Calculated properties

formula  space group  case  theory  remark  result
CsAlSeS  P2<sub>1</sub>/c  temperature: 300  Boltzmann equation in r²SCAN  -  avg. lattice thermal conductivity (LTC) at 300 K with the r2SCAN meta-GGA 0.95 W/mK; minimum over directions of the lattice thermal conductivity κ<sub>l</sub> at 300 K from r2SCAN Boltzmann transport 0.34 W/mK; highest-to-lowest directional ratio of lattice thermal conductivity κ<sub>l</sub> at 300 K obtained by solving the BTE with r2SCAN force constants 6.11; r2SCAN BTE mode-averaged phonon linewidth normalized by frequency at 300 K 3.80 %; relative coherence contribution to the lattice thermal conductivity at 300 K (BTE, r2SCAN) 12.00 %
Ag<sub>2</sub>CdGeS<sub>4</sub>  Pmn2<sub>1</sub>  Al<sub>Ge</sub> center, defect formation energy minimized over growth conditions  r²SCAN with HSE06 band edges  further charges may be stable  midgap formation energy 0.29 eV